{"formula": "TiPdCuAu", "sg": "I-4m2", "xc": "DFT (r2SCAN)", "mean interband ε2 from 800 to 2500 nm": 25}
{"formula": "HoTiGe", "sg": "P4/nmm", "xc": "DFT (r2SCAN)", "mean interband ε2 from 800 to 2500 nm": 18}
{"formula": "ScHfIn", "sg": "I4mm", "xc": "DFT (r2SCAN)", "mean interband ε2 from 800 to 2500 nm": 26}
{"formula": "Hf2ZrN", "sg": "Cmmm", "xc": "DFT (r2SCAN)", "mean interband ε2 from 800 to 2500 nm": 25}
{"formula": "La2PdSi3", "sg": "Imm2", "xc": "DFT (r2SCAN)", "mean interband ε2 from 800 to 2500 nm": 25}
{"formula": "Hf2CrAl", "sg": "P4/mmm", "xc": "DFT (r2SCAN)", "mean interband ε2 from 800 to 2500 nm": 19}
{"formula": "Tm3Cu4Si4", "sg": "Immm", "xc": "DFT (r2SCAN)", "mean interband ε2 from 800 to 2500 nm": 19}
{"formula": "LuSc2Pd4Si4", "sg": "Immm", "xc": "DFT (r2SCAN)", "mean interband ε2 from 800 to 2500 nm": 18}
{"formula": "Ba2ZnIn3", "sg": "Cm", "xc": "DFT (r2SCAN)", "mean interband ε2 from 800 to 2500 nm": 21}
{"formula": "BiSc5Te4", "sg": "Immm", "xc": "r2SCAN+rVV10", "mean interband ε2 from 800 to 2500 nm": 5.6}
{"formula": "IrPt2Cu", "sg": "R-3m", "xc": "DFT (r2SCAN)", "mean interband ε2 from 800 to 2500 nm": 85}
{"formula": "Sc6FeBi2", "sg": "P-62m", "xc": "DFT (r2SCAN)", "mean interband ε2 from 800 to 2500 nm": 28}
{"formula": "Pd12InBi3", "sg": "P4/mmm", "xc": "DFT (r2SCAN)", "mean interband ε2 from 800 to 2500 nm": 37}
{"formula": "TiAl2Ge", "sg": "I4/mmm", "xc": "DFT (r2SCAN)", "mean interband ε2 from 800 to 2500 nm": 28}
{"formula": "Sr2GaBiAs", "sg": "P2_1/m", "xc": "r2SCAN+rVV10", "mean interband ε2 from 800 to 2500 nm": 5.7}
{"formula": "Ti5Ru6Ga", "sg": "Immm", "xc": "DFT (r2SCAN)", "mean interband ε2 from 800 to 2500 nm": 16}
{"formula": "LaPtAs", "sg": "P63/mmc", "xc": "DFT (r2SCAN)", "mean interband ε2 from 800 to 2500 nm": 20}
{"formula": "Zr3Ag2", "sg": "I4/mmm", "xc": "DFT (r2SCAN)", "mean interband ε2 from 800 to 2500 nm": 34}
{"formula": "Y2Ag2Sn", "sg": "P4/mbm", "xc": "DFT (r2SCAN)", "mean interband ε2 from 800 to 2500 nm": 32}
{"formula": "Hf3Pd7", "sg": "C2/m", "xc": "DFT (r2SCAN)", "mean interband ε2 from 800 to 2500 nm": 27}
{"formula": "NbWSi4", "sg": "C2/m", "xc": "DFT (r2SCAN)", "mean interband ε2 from 800 to 2500 nm": 14}
{"formula": "Ca2Zr2BiSb", "sg": "P4mm", "xc": "r2SCAN+rVV10", "mean interband ε2 from 800 to 2500 nm": 10}
{"formula": "SrLaPt10", "sg": "Pmmm", "xc": "DFT (r2SCAN)", "mean interband ε2 from 800 to 2500 nm": 45}
{"formula": "Cr2B3", "sg": "Cmcm", "xc": "DFT (r2SCAN)", "mean interband ε2 from 800 to 2500 nm": 49}
{"formula": "BaCa2Si6", "sg": "Immm", "xc": "DFT (r2SCAN)", "mean interband ε2 from 800 to 2500 nm": 21}
{"formula": "ScZrSn", "sg": "P4/nmm", "xc": "DFT (r2SCAN)", "mean interband ε2 from 800 to 2500 nm": 26}
{"formula": "Sc3PtGa2AlGe2", "sg": "Amm2", "xc": "DFT (r2SCAN)", "mean interband ε2 from 800 to 2500 nm": 21}
{"formula": "VCrSi4", "sg": "C2/m", "xc": "DFT (r2SCAN)", "mean interband ε2 from 800 to 2500 nm": 14}
{"formula": "La4Y3MgTe8", "sg": "R-3m", "xc": "r2SCAN+rVV10", "mean interband ε2 from 800 to 2500 nm": 8.1}
{"formula": "Ti3Ga2Al", "sg": "Cmmm", "xc": "DFT (r2SCAN)", "mean interband ε2 from 800 to 2500 nm": 22}
{"formula": "Pt2TiSn", "sg": "Cmcm", "xc": "DFT (r2SCAN)", "mean interband ε2 from 800 to 2500 nm": 33}
{"formula": "Pd8AuSb2", "sg": "C2/m", "xc": "DFT (r2SCAN)", "mean interband ε2 from 800 to 2500 nm": 41}